Calculated properties

Task: estimate the r²SCAN result for Fe2Co3Ga [P-3m1].
Answer: spectral bandwidth of optical hyperbolicity 0.00 eV, C* value in CIELAB colour space 3, lightness L* 80, a* 1, b* value 3 and minimum ħω_p over polarizations 4.83 eV

Q: What does r²SCAN give for NpBi3 [Pm-3m]?
A: The spectral bandwidth of optical hyperbolicity is 0.00 eV, the C* value in CIELAB colour space is 3, the lightness L* is 86, the a* is -1, the b* value is 3 and the minimum ħω_p over polarizations is 5.42 eV.